When SnHgAg₂Se₃S (Cm) is calculated with r²SCAN+rVV10, the formation energy is -0.3 eV per atom.